Q: What does HSE06 give for Sr₂GaN in Cmcm?
A: The magnetic moment per formula unit is 0.00 μB.

Task: estimate the r²SCAN result for BaSrAu₃ in Cmcm.
Answer: magnetic moment per formula unit 0.00 μB

Q: What does HSE12 give for VSn₂ in P6₂22 (remark: other calculations of this phase find no net moment)?
A: The magnetic moment per formula unit is 1.58 μB.

Q: What does r²SCAN give for CuB₅Se₄ in I4̄?
A: The magnetic moment per formula unit is 0.00 μB.

Q: What does r²SCAN+rVV10 give for orthorhombic lanthanum gallate in Pnma?
A: The magnetic moment per formula unit is 0.00 μB.

Task: estimate the r²SCAN result for La7Sc in Cmmm.
Answer: magnetic moment per formula unit 0.00 μB

Task: estimate the HSEsol result for L21 MnFe₂Ga (remark: not the ground state).
Answer: magnetic moment per formula unit 10.02 μB

Q: What does r²SCAN give for Ag3Pd3O8 in R-3m (remark: the magnetic order is undecided)?
A: The magnetic moment per formula unit is 0.58 μB.

Q: What does r²SCAN+U give for K₂CoI₃Br₂ in P4̄ (remark: the magnetic order is undecided)?
A: The magnetic moment per formula unit is 3.00 μB.

Task: estimate the r²SCAN result for strontium imide in Pnma.
Answer: magnetic moment per formula unit 0.00 μB

Q: What does r²SCAN give for AuInSe₂ in P4₂/m?
A: The magnetic moment per formula unit is 0.00 μB.

Task: estimate the r²SCAN+rVV10 result for CsSbAs in C2/m.
Answer: magnetic moment per formula unit 0.00 μB